DFT results

r2SCAN+U predicts that VOF (vanadium(III) oxyfluoride) [P21] has a bulk modulus divided by modulus of rigidity of 2.43, a longitudinal wave velocity of 7.77 km s⁻¹, a S-wave velocity VS of 4.01 km s⁻¹, an average acoustic velocity of 4.49 km s⁻¹, a T_Debye of 601 K and an amorphous limit of the lattice thermal conductivity of 1.8 W/m-K.

r2SCAN+rVV10 gives Ba2Sr3Sb4 [P21/c] a bulk modulus divided by modulus of rigidity of 1.61, a longitudinal wave velocity of 3.52 km s⁻¹, a S-wave velocity VS of 2.05 km s⁻¹, an average acoustic velocity of 2.27 km s⁻¹, a T_Debye of 203 K and an amorphous limit of the lattice thermal conductivity of 0.38 W/m-K.

r2SCAN+U gives MgCr2Sb2(PO4)4 [P-1] a bulk modulus divided by modulus of rigidity of 2.03, a longitudinal wave velocity of 5.11 km s⁻¹, a S-wave velocity VS of 2.78 km s⁻¹, an average acoustic velocity of 3.11 km s⁻¹, a T_Debye of 387 K and an amorphous limit of the lattice thermal conductivity of 1.0 W/m-K.

r2SCAN gives Ta8Mo [I4/mmm] (remark: metallic, and in good metals electrons carry most of the heat) a bulk modulus divided by modulus of rigidity of 2.97, a longitudinal wave velocity of 4.36 km s⁻¹, a S-wave velocity VS of 2.10 km s⁻¹, an average acoustic velocity of 2.36 km s⁻¹, a T_Debye of 269 K and an amorphous limit of the lattice thermal conductivity of 0.70 W/m-K.

r2SCAN+rVV10 gives CuAl5Te8 [P-42m] a bulk modulus divided by modulus of rigidity of 1.73, a longitudinal wave velocity of 3.78 km s⁻¹, a S-wave velocity VS of 2.16 km s⁻¹, an average acoustic velocity of 2.40 km s⁻¹, a T_Debye of 229 K and an amorphous limit of the lattice thermal conductivity of 0.47 W/m-K.

r2SCAN predicts that Sc8P3NS4 [R-3m] (remark: metallic, and in good metals electrons carry most of the heat) has a bulk modulus divided by modulus of rigidity of 1.41, a longitudinal wave velocity of 7.74 km s⁻¹, a S-wave velocity VS of 4.68 km s⁻¹, an average acoustic velocity of 5.17 km s⁻¹, a T_Debye of 595 K and an amorphous limit of the lattice thermal conductivity of 1.4 W/m-K.

r2SCAN gives La2Mg3Zn3Ge3 [P-62m] (remark: metallic, and in good metals electrons carry most of the heat) a bulk modulus divided by modulus of rigidity of 1.20, a longitudinal wave velocity of 5.22 km s⁻¹, a S-wave velocity VS of 3.28 km s⁻¹, an average acoustic velocity of 3.61 km s⁻¹, a T_Debye of 391 K and an amorphous limit of the lattice thermal conductivity of 0.87 W/m-K.

r2SCAN predicts that MnPdTe [F-43m] (remark: metallic, and in good metals electrons carry most of the heat) has a bulk modulus divided by modulus of rigidity of 5.10, a longitudinal wave velocity of 3.85 km s⁻¹, a S-wave velocity VS of 1.52 km s⁻¹, an average acoustic velocity of 1.72 km s⁻¹, a T_Debye of 186 K and an amorphous limit of the lattice thermal conductivity of 0.50 W/m-K.

r2SCAN+rVV10 predicts that La2CoGaBi [P4/mmm] (remark: metallic, and in good metals electrons carry most of the heat) has a bulk modulus divided by modulus of rigidity of 2.28, a longitudinal wave velocity of 3.66 km s⁻¹, a S-wave velocity VS of 1.92 km s⁻¹, an average acoustic velocity of 2.15 km s⁻¹, a T_Debye of 217 K and an amorphous limit of the lattice thermal conductivity of 0.48 W/m-K.

r2SCAN predicts that Ca3Al2TiO8 [P21] has a bulk modulus divided by modulus of rigidity of 1.82, a longitudinal wave velocity of 8.77 km s⁻¹, a S-wave velocity VS of 4.94 km s⁻¹, an average acoustic velocity of 5.50 km s⁻¹, a T_Debye of 730 K and an amorphous limit of the lattice thermal conductivity of 2.1 W/m-K.

r2SCAN predicts that Ba2HfTiO6 [P4mm] has a bulk modulus divided by modulus of rigidity of 1.53, a longitudinal wave velocity of 6.34 km s⁻¹, a S-wave velocity VS of 3.75 km s⁻¹, an average acoustic velocity of 4.16 km s⁻¹, a T_Debye of 516 K and an amorphous limit of the lattice thermal conductivity of 1.3 W/m-K.

r2SCAN gives Zr6CrAl2 [P-62m] (remark: metallic, and in good metals electrons carry most of the heat) a bulk modulus divided by modulus of rigidity of 1.97, a longitudinal wave velocity of 5.18 km s⁻¹, a S-wave velocity VS of 2.85 km s⁻¹, an average acoustic velocity of 3.18 km s⁻¹, a T_Debye of 343 K and an amorphous limit of the lattice thermal conductivity of 0.80 W/m-K.

r2SCAN gives BaLaPt2 [P4/mmm] (remark: metallic, and in good metals electrons carry most of the heat) a bulk modulus divided by modulus of rigidity of 3.11, a longitudinal wave velocity of 2.97 km s⁻¹, a S-wave velocity VS of 1.41 km s⁻¹, an average acoustic velocity of 1.59 km s⁻¹, a T_Debye of 159 K and an amorphous limit of the lattice thermal conductivity of 0.36 W/m-K.

r2SCAN predicts that LaMnCoSi2 [I-4m2] (remark: metallic, and in good metals electrons carry most of the heat) has a bulk modulus divided by modulus of rigidity of 1.24, a longitudinal wave velocity of 5.84 km s⁻¹, a S-wave velocity VS of 3.64 km s⁻¹, an average acoustic velocity of 4.01 km s⁻¹, a T_Debye of 463 K and an amorphous limit of the lattice thermal conductivity of 1.1 W/m-K.

When GeS2 (amorphous) is measured, the Debye temperature is 170 K (low-temperature limit). r2SCAN predicts that GeS2 [I-42d] has a bulk modulus divided by modulus of rigidity of 1.50, a longitudinal wave velocity of 3.82 km s⁻¹, a S-wave velocity VS of 2.27 km s⁻¹, an average acoustic velocity of 2.51 km s⁻¹, a T_Debye of 258 K and an amorphous limit of the lattice thermal conductivity of 0.56 W/m-K.

r2SCAN gives BiCuO2 [P63/mmc] a bulk modulus divided by modulus of rigidity of 5.46, a longitudinal wave velocity of 4.30 km s⁻¹, a S-wave velocity VS of 1.65 km s⁻¹, an average acoustic velocity of 1.87 km s⁻¹, a T_Debye of 216 K and an amorphous limit of the lattice thermal conductivity of 0.63 W/m-K.